DFT results

According to r2SCAN, harmonic, at constant volume, Mn2Co3Si in P-3m1 has a C_v (r2SCAN, harmonic, T = 298 K) of 131.4 J/(mol K).
According to r2SCAN+rVV10, harmonic, at constant volume, CaY6Te8 in Fm-3m has a C_v (r2SCAN, harmonic, T = 298 K) of 363 J/(mol K).